Computed values

Compound; Space group; Functional; Remark; Result
MgSc₂HfO₆; R3; DFT (LDA); -; "unit-cell volume (hexagonal axes) 334.7 Å³; number of formula units Z 3"
Ba₂SrPbSe₄; P2/m; PET-OMat-S (machine-learned potential); -; cell volume V (8 atoms) 271.6 Å³
Au4Br3Cl; Imm2; PBE+D3(BJ); -; "unit-cell volume 433.9 Å³; number of formula units Z 2"
4H-silicon carbide; P6₃mc; DFT (PBEsol); -; "unit-cell volume 83.11 Å³; number of atoms in the cell 8"
Hf₃Mo₃C₄Si₂; P-3m1; DFT (PBE); -; unit cell volume (Z = 1) 157.8 Å³
CoAu₂Te₅; P-1; r2SCAN+rVV10; -; "volume of the conventional unit cell 416.2 Å³; number of formula units Z 2"
InGa2N3; P63mc; GFN1-xTB (tight binding); -; "unit cell volume 171.3 Å³; number of formula units Z 2"
TiAl3-type TaPd₃; -; PET-OMAD-S (machine-learned potential); -; "unit-cell volume 119.3 Å³; number of atoms in the cell 8"
Ta₂Co₂Au; P4/mbm; DFT (r2SCAN); -; "unit cell volume 146.2 Å³; number of formula units Z 2; volume per atom 14.62 Å³"
ZnMnCr₄S₈; F-43m; DFT (r2SCAN); -; conventional cell volume (56 atoms) 1013 Å³
B2 nickel monoaluminide; Pm-3m; DFT (r2SCAN); -; "cell volume 23.43 Å³; number of atoms in the cell 2"
CuCrOS; Pm; PET-OMat-S (machine-learned potential); -; cell volume V (8 atoms) 110.0 Å³
Ni₄Au₃In₂; C2/m; DFT (r2SCAN); -; unit cell volume (18 atoms) 266.7 Å³
LaRh₃Ga₂; P6/mmm; hybrid DFT (HSE06); -; unit cell volume (Z = 1) 104.6 Å³
Ca₂BiNbO₆; Amm2; r2SCAN+rVV10; -; "cell volume V 412.4 Å³; number of atoms in the cell 20"
Mg₂CoCuSb₂; P-4m2; r2SCAN+rVV10; -; "volume of the conventional unit cell 113.0 Å³; number of formula units Z 1"
AuCu3-type ScIn₃; Pm-3m; DFT (LDA); -; "unit cell volume 85.24 Å³; number of atoms in the cell 4; volume per atom 21.31 Å³"
MnNi₂Cu; P4/mmm; DFT (r2SCAN); -; volume of the unit cell (4 atoms) 45.72 Å³
Tl2HgO2; C2/m; rev-vdW-DF2; -; "volume of the unit cell (10 atoms) 228.5 Å³; volume per atom 22.85 Å³"
YFe₅; P6/mmm; DFT (PBEsol); -; "unit cell volume (6 atoms) 80.94 Å³; volume per atom 13.49 Å³"
LaRhIn₅; P4/mmm; DFT (r2SCAN); -; "volume of the conventional unit cell (7 atoms) 169.2 Å³; volume per atom 24.17 Å³"
TlIn₃P₄; P3m1; DFT (PBEsol); -; conventional cell volume (Z = 1) 206.2 Å³
Hf₈InSi₈Sb₄Te₄; Cmmm; r2SCAN+rVV10; -; "cell volume V 1082 Å³; number of formula units Z 2"
IrPtNi6Si8; Pm; GFN1-xTB (tight binding); doubtful: it relaxed to a cell whose proportions differ from the given one's by over 8%; "volume of the unit cell 230.4 Å³; number of formula units Z 1; volume per atom 14.40 Å³"